r2SCAN+rVV10 predicts that CdUBr6 (space group C2/m) has a site moments (U) of 1.95 μB.
r2SCAN+rVV10 gives uranium monobismuthide (UBi) (space group R-3m, #166) a site moments (U) of 2.71 μB and a site moments (Bi) of -0.10 μB. Measurements on UBi (Fm-3m) find an ordered moment of 3 μB (for U, neutron diffraction).
DFT (r2SCAN) gives thallium plutonium vanadium oxide (TlPuV2O8) (space group C2/m, #12) a site moments (Pu) of 2.71 μB.
r2SCAN+U gives Rb3Tl3CoF8 (space group R-3m) a site moments (Co) of 2.67 μB.